First-principles data

When NiO3Ti (R-3) is measured, the ordered moment is 2.25 μB (ilmenite, for Ni). At the r2SCAN level, ilmenite NiO3Ti (remark: not the ground state) shows a highest spin magnetic moment among all atomic sites of 1.656 Bohr magnetons.
At the r2SCAN level, O7PbPr2Sc2 [I4/mmm] shows a highest spin magnetic moment among all atomic sites of 1.812 Bohr magnetons.
According to PBEsol+SOC, BrGdO [P4/nmm] has a highest spin magnetic moment among all atomic sites of 6.708 Bohr magnetons and a largest orbital moment magnitude on any atom of 0.017 Bohr magnetons.
According to SCAN, Br6Ca2Mn [R-3] has a highest spin magnetic moment among all atomic sites of 4.421 Bohr magnetons.
According to PBEsol, In3MnSr [Pm-3m] (+2% [001] uniaxial strain, lateral dimensions fixed) has a highest spin magnetic moment among all atomic sites of 2.399 Bohr magnetons, an E_strained − E_unstrained of 4.170 meV/atom and a uniaxial tensile stress (negative in compression) of 2.629 GPa.
At the HISS level, the (110) facet of Br6K2V [C2/m] (11.7 Å slab) shows a highest spin magnetic moment among all atomic sites of 1.083 Bohr magnetons.
According to HSEsol, BaIrSiO6 [P312] has a highest spin magnetic moment among all atomic sites of 1.565 Bohr magnetons.
According to PBEsol+SOC, FeNO4 [C2] has a highest spin magnetic moment among all atomic sites of 3.838 Bohr magnetons and a largest orbital moment magnitude on any atom of 0.022 Bohr magnetons.
According to r2SCAN, a neutral B interstitial in Mn2Rh6B [Fm-3m] (36-atom cell) (remark: doubtful: the result may have an error that comes from the set-up or the analysis) has a highest spin magnetic moment among all atomic sites of 4.133 Bohr magnetons.
At the PBEsol level, C2ClCsN2Ni [I4/mmm] shows a highest spin magnetic moment among all atomic sites of 1.446 Bohr magnetons.
According to HSE06, FeNaS4Ti [Cm] (at p = 2.5 GPa) has a highest spin magnetic moment among all atomic sites of 1.231 Bohr magnetons.
According to HSE06, Ga substituting for Cd (site 1 of 2) in MgCd3Te4 [I-42m] (1 in 12) has a highest spin magnetic moment among all atomic sites of 0.207 Bohr magnetons.